compound, space group, system, method, remark, result
HoRuB₂, "Pnma, no. 62", -, r²SCAN with the coupling to phonons, -, r2SCAN Sommerfeld coefficient 14.14 mJ/(mol K²)
In₇FeSe₈, "Pm, no. 6", middle pair, BEEF-vdW, "doubtful: the moment doesn't fit the electron count, so bands are partly filled on this k-mesh", calculated HOMO-LUMO energy gap ΔEHL 0.000 eV
Mg₄NiCu, "P6₂22, no. 180", -, DFT (r2SCAN), -, atomic volume 17.2 Å³/atom
La₃Bi₂Te, "Immm, no. 71", -, hybrid DFT (HSE06), -, calculated bandgap energy 0.00 eV